DFT results

Task: estimate the r2SCAN meta-GGA result for tetragonal Be1 Mg2 Te5 Zn2 (I-4m2) (-2.4% uniaxial strain along [110]).
Answer: volume per atom 29.1 Å3/atom

Task: estimate the r2SCAN + SOC result for conduction electrons in orthorhombic B2 Ni1 Ta1 (Pnma) (remark: The undoped crystal's own electrons and holes change the coefficient by 10 μV/K or more up to 10²¹ per cm³ at 300 K, up to 10²¹ at 600 K and up to 10²¹ at 900 K, and the second set's often at heavier doping and lower temperature too. Those values, of which some even have their sign reversed, hang on the overlap, and on giving electrons and holes the same relaxation time. r2SCAN can close a real gap. HSE06 gives these bands no gap).
Answer: Seebeck coefficient (1e+18 cm⁻³ doping, 900 K) 1 μV K⁻¹, Seebeck coefficient (1e+19 cm⁻³ doping, 900 K) 1 μV K⁻¹, Seebeck coefficient (1e+20 cm⁻³ doping, 900 K) 1 μV K⁻¹ and Seebeck coefficient (1e+21 cm⁻³ doping, 900 K) -2 μV K⁻¹

Task: estimate the r2SCAN meta-GGA result for ScNi6As4 (P-6m2).
Answer: total magnetic moment per atom 0.00 μ_B/atom

Q: What does HSEsol give for tetragonal Ga1 Mg1 Zn1 (I4mm) (remark: doubtful: the k-mesh, or the interpolation on it, may be too coarse)?
A: The N(E) within ~0.2 eV of EF is 0.320 states/eV per atom and the average electron speed at the Fermi level is 12.95 10⁵ m/s.